Computed values

orthorhombic Ca₃Al₂P₄ (space group Pnnm) by DFT (r2SCAN) → Al 3p orbital occupancy per atom 1.9, P 3p orbital occupancy per atom 4.5, VBM-referenced center of mass of the occupied P 3p partial DOS -2.10 eV
ScTe (space group P63/mmc), -0.75% biaxial strain in the (10-10) plane by DFT (r2SCAN) → density of states N(E) averaged over approximately EF ± 0.2 eV 0.580 states/eV per atom, energy relative to the unstrained structure 0.883 meV atom⁻¹, average in-plane stress (tensile positive) -0.768 GPa
tetragonal CaNiCuP₂ (space group I-4m2) by DFT (r2SCAN) → Fermi-level density of states 0.25 per eV per atom
triclinic CeHf₇O₁₆ (space group P-1), 300 K by DFT (r2SCAN) → lattice thermal conductivity (κl) along [100] 5.4 W m-1 K-1, lattice thermal conductivity κl in the b direction 5.0 W m-1 K-1, LTC along the c-axis 4.6 W m-1 K-1